At the DFT-r2SCAN level, Ti2NbIn (P4/mmm) shows a CIELAB lightness L* of 78, a redness (a*) of 0.00, a CIE b* of 4 and a C* (CIELAB color) of 4.

At the DFT-r2SCAN level, ScNiRuAl (Pmmm) shows a width of the hyperbolic region of 0.00 eV and an average imaginary part of the interband relative permittivity (800–2500 nm) of 38.

At the r2SCAN+rVV10 level, Br5Ca2Cs3I2 (I4/mmm, No. 139) shows a K/μ of 2.32, a longitudinal wave speed c_L of 2.75 km s⁻¹, a transverse speed of sound of 1.44 km s⁻¹, a Debye-averaged speed of sound of 1.61 km s⁻¹, a Θ_D of 140 K and a κ_L,min of 0.27 W m-1 K-1.

According to DFT-r2SCAN, ordered BaMg0.5Zn1.5Al2 (P-4m2, No. 115) has an electron occupation of the 5p subshell per barium atom of 6.0, an E_F-referenced center of mass of the occupied Ba 5p partial DOS of -13.25 eV, an electron occupation of the 3d subshell per zinc atom of 10, an E_F-referenced center of mass of the occupied Zn 3d partial DOS of -7.21 eV, an electron occupation of the 3p subshell per aluminum atom of 3.0 and an E_F-referenced center of mass of the occupied Al 3p partial DOS of -1.94 eV.

According to DFT-r2SCAN, Ir2P2Sr (P3_221, No. 154) (remark: signs depend on the cell's orientation) has a piezo coefficient d11 of 13.0 pC/N and a piezo coefficient d14 of -11.4 pC/N.

According to r2SCAN with HSE06 band edges, interstitial Li in rutile SnO2 (P42/mnm) has a (+1/0) thermodynamic transition level above the valence band edge of 2.82 eV and a (+1/0) thermodynamic transition level below the conduction band edge of 0.03 eV.

At the the study of a defect (r2SCAN, against HSE06's band edges) level, the O interstitial (O_i) in Ag2AlBS4 (I-4, No. 82) shows a ΔH_f of the defect at E_F = E_VBM + E_g/2 in its most favorable growth limit of 2.34 eV and a ΔE_f of the interstitial (E_F at mid-gap, μ of the pure element) of -1.22 eV.

According to r2SCAN+U, CoMnO12P4 (C2/c, No. 15) has an elastic stiffness constant C11 of 78.4 GPa, an elastic stiffness constant C12 of 39.3 GPa, an elastic stiffness constant C13 of 41.3 GPa, an elastic stiffness constant C22 of 131 GPa, an elastic stiffness constant C23 of 60.8 GPa and an elastic stiffness constant C33 of 85.9 GPa.

At the r2SCAN+rVV10 level, Sr3Pd4Sb4 (Immm) shows a plasma energy of 3.35 eV, a root-mean-square Fermi velocity of 5.11 ×10⁵ m/s, a product of resistivity and mean free path of 23.6 ×10⁻¹⁶ Ω m², an ω_p,min of 2.30 eV, an ω_p,max of 4.02 eV and a resistivity × MFP along the best axis of 18.0 ×10⁻¹⁶ Ω m².

According to DFT-HSE06, O6Pb4Ti (Cc, No. 9) has a calculated E_g^dir of 3.37 eV.

At the DFT-HSE06 level, a vacancy of Si next to interstitial O in zinc-blende SiGe (F-43m) (an ordered alloy) (remark: v_Si–O_i(-2) can rearrange into a lower defect) shows a spin magnetic moment in the -2 charge state of 0 μB.

According to DFT-PBEsol, ordered NaLiS0.5Se0.5 (P4mm, No. 99) (remark: without LO-TO splitting) has an ω_max(Γ) of 426 cm-1.

At the r2SCAN+rVV10 level, monolayer ZrNCl on Tl(0001) shows an unrelaxed work of separation W_sep of 0.374 J/m2, an interface distance d of 3.09 Å and a contact work function of 3.66 eV.

At the DFT-r2SCAN level, PbSe2 (Pa-3, No. 205) (-1.2% (111) biaxial strain) shows a volume per atom of 31.3 Å^3/atom.

According to DFT-r2SCAN, La2CuS4 (P21/c) has a total (electronic + ionic) dielectric constant of 22.6.

At the DFT-r2SCAN level, MgSr8 (I4/mmm, No. 139) shows a d(log moment)/d(log volume) of 0.09 and a bulk modulus −V(∂P/∂V) of 12.9 GPa.

At the r2SCAN+rVV10 level, ThNBr (P4/nmm) shows a mean on-site interatomic force constant (IFC) for Th of 266 N/m, a mean on-site interatomic force constant (IFC) for N of 200 N/m and a mean on-site interatomic force constant (IFC) for Br of 58 N/m.

According to DFT-r2SCAN, Nb3O8V2 (P-1, No. 2) has a bulk modulus K of 189 GPa.

According to DFT-r2SCAN, Nb2Rh2GaSb (I-42d) has a high-frequency dielectric constant ε_∞ of 21.8, an ionic part of the relative permittivity of 9.25, a refraction index of 4.67, a birefringence δ of 0.014, a below-gap reflectance of 0.419 and an optical polarizability of 23.3 Å³ per formula unit.

At the DFT-r2SCAN level, a neutral Ba-site vacancy (V_Ba) (3-fold site) in AsBa2GeN (P2_1/m, No. 11) (relative to the pure elements, supercell of 40 atoms) shows an energy of formation of 3.82 eV.

According to DFT-r2SCAN, MgSe2 (Pnnm, No. 58) has an electronic band gap at the r2SCAN level without SOC of 1.49 eV.

According to DFT-r2SCAN, GeMn2 (P-62m, No. 189) has a density of electronic states at ε_F of 0.44 per eV per atom.

According to DFT-r2SCAN, As12NdOs4 (Im-3, No. 204) has an Im ε_inter at ħω = 3 eV of 18 and an Im ε_inter at ħω = 5 eV of 16.

At the DFT-r2SCAN level, Ni7Ti3 (P-1, No. 2) shows a calculated energy band gap of 0.00 eV.